compound  space group  method  result
Ti₂TaNbO₈  Pnc2  MACE-MPA-0 (machine-learned potential)  conventional cell volume 272.4 Å³; number of formula units Z 2
Zn3As2  Pn-3m  r²SCAN  conventional cell volume 200.9 Å³; number of atoms in the cell 10
CsPSO₆  P2₁/m  r²SCAN+rVV10  conventional cell volume (Z = 2) 257.2 Å³
TaNbCo₂Ge₂  P4̄m2  DFT-LDA  conventional cell volume 87.75 Å³; number of formula units Z 1
BeSn₂F₆  C2  r²SCAN+rVV10  conventional cell volume (Z = 2) 272.2 Å³
K2Na2GeO4  C2/m  WC  conventional cell volume 264.8 Å³; number of formula units Z 2
InGa2Al3Sb6  P3m1  HSE  conventional cell volume 361.6 Å³; number of formula units Z 1
AgScTe₂  I4̄2d  HSE  conventional cell volume (Z = 4) 548.8 Å³; volume per atom 34.30 Å³
Nb₃NiSi₃  C2/m  GGA-PBEsol  conventional cell volume 401.8 Å³; number of atoms in the cell 28; volume per atom 14.35 Å³
B2 CoGa  Pm-3m  SCAN  conventional cell volume (2 atoms) 22.87 Å³; volume per atom 11.43 Å³
In3GaP2As2  P3m1  PET-MAD-S 1.6 (machine-learned potential)  conventional cell volume (8 atoms) 205.5 Å³
LaCoSi  I41md  GGA-PBEsol  conventional cell volume (Z = 4) 233.1 Å³; volume per atom 19.43 Å³
LaIr₂Zn₂  I4/mmm  r²SCAN+SOC  conventional cell volume (Z = 2) 185.3 Å³
Ga₃SbS₄  I4/mmm  SevenNet-0 (machine-learned potential)  conventional cell volume 341.7 Å³; number of atoms in the cell 16; volume per atom 21.36 Å³
CoNiAl2  P4/mmm  GGA-PBE  conventional cell volume (Z = 1) 47.63 Å³
Y6GaSb2  P-62m  r²SCAN+rVV10  conventional cell volume 248.9 Å³; number of atoms in the cell 9